Computed values

* C6 Cl2 F4 in P21/c, No. 14: PET-MAD-S 1.6+D3(BJ) (machine-learned potential) cell volume (24 atoms) 363.7 Å³, volume per atom 15.15 Å³
* Cu1 Ru2 Zr3 in P4/mmm, No. 123: MACE-MPA-0 (machine-learned potential) cell volume (Z = 1) 105.9 Å³
* Al1 As3 B2 in P3m1, No. 156: DFT (PBEsol) cell volume (6 atoms) 99.09 Å³, volume per atom 16.52 Å³
* zinc-blende CdSe: HSE06 hybrid DFT cell volume 231.9 Å³, number of atoms in the cell 8
* Al12 B4 Fe1 Mg3 O36 Si4 in Pm, No. 6: r²SCAN+U cell volume 655.8 Å³, number of atoms in the cell 60
* 2H-WS2: vdW-DF cell volume (Z = 2) 118.6 Å³
* La2CdO2 in Fmmm: r²SCAN+rVV10 cell volume (20 atoms) 449.6 Å³, volume per atom 22.48 Å³
* Ac1 Br6 K3 in R3, No. 146: r²SCAN0 cell volume (hexagonal axes, 30 atoms) 1240 Å³
* Hf2TiRu3Fe3Sn3 in Imm2: DFT (PBEsol) cell volume 360.1 Å³, number of formula units Z 2
* Ge2 Ta1 Ti2 V1 in Immm, No. 71: optB88-vdW cell volume 193.9 Å³, number of atoms in the cell 12
* BaCd2Sb2 in P-3m1: AM05 cell volume (5 atoms) 159.6 Å³, volume per atom 31.91 Å³
* Co1 Mn2 Zn1 in P4/nmm, No. 129: r2SCAN meta-GGA cell volume (8 atoms) 104.4 Å³